First-principles data

[r²SCAN+U] Zn₂FeTeO₆ [P1, no. 1]: hole effective mass along a direction 3° from [110] = 8.8 m_e
[DFT-r2SCAN] Sr₂CuGa₃ [Fmmm, no. 69]: Sr 4d PDOS at EF (states/eV/Sr atom) = 0.29, Cu 3d PDOS at EF (states/eV/Cu atom) = 0.078, Ga 4s PDOS at EF (states/eV/Ga atom) = 0.028, Ga 4p PDOS at EF (states/eV/Ga atom) = 0.49
[DFT-r2SCAN] LaZnIn₃ [I-4m2, no. 119]: unscreened intraband plasma energy = 3.57 eV, lowest principal unscreened plasma frequency = 2.83 eV, lowest plasmon frequency = 11.73 eV, negative of the ratio of the real to the imaginary part of the permittivity at 633 nm = 0.10, opaque-surface solar absorptance α_sol = 37 %, visible light transmission (VLT) through a 10 nm film = 16 %
[DFT-r2SCAN] Zr₂MnIn [Pmma, no. 51] (remark: metallic, and in good metals electrons carry most of the heat): ΘD = 230 K, minimum lattice thermal conductivity = 0.59 W/(m K)
[DFT-r2SCAN] Lu2RuSnO7 [Fd-3m], random alloy: ΔE_mix = 8.2 meV/atom, regular solution parameter Ω = 0.180 eV per shared site, net spin magnetic moment per atom = 0.00 μB per atom, crystal density = 8.60 g cm⁻³, relative volume of mixing ΔV_mix/V_Vegard = 0.0 %
[DFT-PBEsol] Y2Pb [P4/nmm], on the lattice of Y2Sb (remark: doubtful: the average over energy may be far from the value at the Fermi level itself, and can even change the other way): electronic density of states near the Fermi level (within about 0.2 eV) = 0.646 states/eV per atom
[MACE-MPA-0 (machine-learned potential)] Cu₄PtAg₄ [I4/mmm, no. 139]: formation energy = 0.04 eV/atom
[HSE06 + SOC] CaMgGe [Pnma, no. 62], electron transport: Seebeck coefficient S at T = 300 K and doping concentration 1e+18 cm⁻³ = -496 μV/K, Seebeck coefficient S at T = 300 K and doping concentration 1e+19 cm⁻³ = -311 μV/K, Seebeck coefficient S at T = 300 K and doping concentration 1e+20 cm⁻³ = -138 μV/K, Seebeck coefficient S at T = 300 K and doping concentration 1e+21 cm⁻³ = -50 μV/K
[DFT-r2SCAN] CuAsSe [Pnma, no. 62]: copper electric field gradient (Vzz) = 2.85 ×10²¹ V/m², asymmetry parameter η of the Cu EFG tensor = 0.49, magnitude of CQ(Cu) = 15.1 MHz, highest zero-field quadrupole resonance frequency of the Cu nuclei = 7.87 MHz, arsenic electric field gradient (Vzz) = -17.5 ×10²¹ V/m², asymmetry parameter η of the As EFG tensor = 0.28
[r²SCAN+rVV10] 6H-PbI₂ [P3m1, no. 156]: B/G ratio = 2.08, longitudinal wave velocity = 1.98 km s⁻¹, transverse wave speed cT = 1.07 km s⁻¹, vm = 1.19 km s⁻¹, ΘD = 102 K, minimum lattice thermal conductivity = 0.19 W/(m K); vs measured: PbI2 (CdI2 type, P-3m1): longitudinal speed of sound 1.975 km/s (298 K, Hill average from single-crystal constants, Brillouin scattering), transverse speed of sound 1.03 km/s (298 K, Hill average of single-crystal elastic constants, Brillouin scattering), Debye temperature 99.4 K (298 K, from elastic constants, Hill average of single-crystal elastic constants, Brillouin scattering)
[r²SCAN+rVV10 with HSE06 band edges] CsTbZnSe₃ [Cmcm, no. 63], Ba substituting for Cs, in the growth that favours it most: E_f(q = +1, EF = E_VBM) = -1.05 eV, E_f(q = -1, EF = E_VBM) = 4.25 eV
[r²SCAN+rVV10 shifted to the HSE06 gap] Sr2CeNpP4 [P2/m]: refractive index at 589 nm for light polarized at 5° to a = 3.23, refractive index for 589 nm light polarised parallel to the b-axis = 3.29, RI at 589 nm (close to the ab-plane normal) = 3.15
[r²SCAN + SOC] SnGe₃S₄ [Pm, no. 6], positive charge carriers (holes) (remark: The undoped crystal's own electrons and holes change the coefficient by 10 μV/K or more up to 10¹⁸ per cm³ at 900 K, and the second set's often at heavier doping and lower temperature too. Those values hang on the gap, and on giving electrons and holes the same relaxation time. r2SCAN usually makes a gap too narrow. HSE06 gives these bands a gap of 1.45 eV): peak relaxation-time-normalized power factor at 300 K = 14 ×10¹⁰ W/(m K² s), peak relaxation-time-normalized power factor at 600 K = 31 ×10¹⁰ W/(m K² s), peak relaxation-time-normalized power factor at 900 K = 45 ×10¹⁰ W/(m K² s)
[DFT-r2SCAN] VPd5Se [P4/mmm]: elastic shear modulus = 49 GPa, modulus of elasticity in tension = 132 GPa
[Boltzmann equation in r²SCAN+U] MnFeO₃ [Ibca, no. 73] (remark: without scattering by spins): ratio of the largest to the smallest principal lattice thermal conductivity at 300 K in r2SCAN with a Hubbard U correction = 1.13, r2SCAN+U phonon thermal conductivity at 300 K in the direction of poorest heat conduction = 7.94 W/(m K), κl,avg (300 K, phonon BTE, r2SCAN+U) = 8.54 W/(m K)
[DFT-r2SCAN] SrScPd₂ [P4/mmm, no. 123]: absorption cross section per particle volume (C_abs/V) for a small sphere immersed in water, 400 to 700 nm = 31 μm²/μm³, absorption cross section per particle volume (C_abs/V) for a small sphere immersed in water, 700 to 1350 nm = 6.5 μm²/μm³
[r²SCAN+rVV10] CaCuCrTe₃ [P2₁/m, no. 11]: C44 = 24.4 GPa, C55 = 21.1 GPa, C66 = 36.5 GPa, C15 = -1.4 GPa, C25 = -2.5 GPa, C35 = 6.6 GPa
[r²SCAN+U and HSE06] YCrWO6 [Pna21] (remark: signs depend on the cell's orientation): piezoelectric constant e15 = -0.35 C/m², piezoelectric constant e24 = 0.19 C/m², piezoelectric constant e31 = -0.28 C/m², piezoelectric constant e32 = 0.15 C/m², piezoelectric constant e33 = 0.07 C/m²
[DFT-HSE06] NbCl₅ [P2₁/c, no. 14]: calculated band-gap energy = 3.44 eV; vs measured: NbCl5 (C2/m): band gap 2.7 eV
[r²SCAN+rVV10 with HSE06 band edges] HgCd₃S₄ [P-43m, no. 215], Cr substituting for Cd, in the growth that favours it most: formation energy with the Fermi level at midgap = 1.29 eV
[PBEsol+DMFT] FeCo₃Ge (001) [Cmcm, no. 63], 5.9 Å film: maximum dynamically screened moment of a d shell in the paramagnetic state = 2.676 Bohr magnetons, maximum short-time (τ = 0) d-shell moment = 2.847 Bohr magnetons
[DFT-r2SCAN] In3AlSb3As [Cm]: lowest Γ-point phonon frequency excluding acoustic modes (imaginary reported as negative) = 48.65 1/cm
[DFT-r2SCAN] NbV4Fe5 [P4/mmm]: position of the reflectivity dip = 560 nm, R_min at the reflectivity dip = 48 %
[DFT-PBEsol] CsCl3 [R-3m]: formation energy = -1.10 eV/atom
[r²SCAN + SOC] Ag₂HgGeTe₂S₂ [C2, no. 5], electron transport (remark: The undoped crystal's own electrons and holes change the coefficient by 10 μV/K or more up to 10¹⁸ per cm³ at 600 K and up to 10¹⁹ at 900 K, and the second set's often at heavier doping and lower temperature too. Those values hang on the gap, and on giving electrons and holes the same relaxation time. r2SCAN usually makes a gap too narrow. HSE06 gives these bands a gap of 0.75 eV): Seebeck coefficient S at T = 600 K and doping concentration 1e+18 cm⁻³ = -255 μV/K, Seebeck coefficient S at T = 600 K and doping concentration 1e+19 cm⁻³ = -148 μV/K, Seebeck coefficient S at T = 600 K and doping concentration 1e+20 cm⁻³ = -99 μV/K
[r²SCAN+rVV10] BaIn₃Bi₃ [R-3, no. 148]: centroid of the occupied Bi 6s PDOS (EF = 0) = -10.92 eV, n(Bi 6p) per atom summed over filled states = 3.5, centroid of the occupied Bi 6p PDOS (EF = 0) = -2.59 eV
[r²SCAN with HSE06 band edges] wurtzite BP [P63mc], Ge on B's site, in the growth that favours it most: E_f(q = +1, EF = E_VBM) = 1.28 eV, E_f(q = 0, EF = E_VBM) = 2.94 eV
[DFT-HSE06] monoclinic Ga₂O₃, Li substituting for Ga: (0/+) charge transition level above the VBM = 1.05 eV, (0/+) charge transition level below the CBM = 3.13 eV, (−/0) charge transition level above the VBM = 1.34 eV, (−/0) charge transition level below the CBM = 2.84 eV, (2−/−) charge transition level above the VBM = 1.61 eV, (2−/−) charge transition level below the CBM = 2.57 eV
[DFT-r2SCAN] Ti₅AlBi₃ [P6₃/mcm, no. 193]: crystal density = 8.60 g cm⁻³, energy above the convex hull of competing phases = 66 meV/atom, E_coh = 4.01 eV/atom, density of states at the Fermi level = 0.64 per eV per atom
[r²SCAN+rVV10] ZrSbSe₄ [C2/m, no. 12]: L* value = 61, color coordinate a* = 9, b* (CIELAB color) = 1, CIE 1976 a,b chroma = 9
[r²SCAN+rVV10] film of Na (110) on LiTaO₃ (10−10) (lithium niobate type) (remark: this method failed its lab check): work of interfacial separation per unit area = 0.67 J/m^2, adhesion energy Wad (capped at twice the metal's surface energy) = 0.53 J/m^2, contact angle θ = 0 °
[r²SCAN + SOC] HfSiO₄ [I4₁/amd, no. 141], positive charge carriers (holes): Seebeck coefficient S at T = 600 K and doping concentration 1e+18 cm⁻³ = 746 μV/K, Seebeck coefficient S at T = 600 K and doping concentration 1e+19 cm⁻³ = 548 μV/K, Seebeck coefficient S at T = 600 K and doping concentration 1e+20 cm⁻³ = 353 μV/K, Seebeck coefficient S at T = 600 K and doping concentration 1e+21 cm⁻³ = 181 μV/K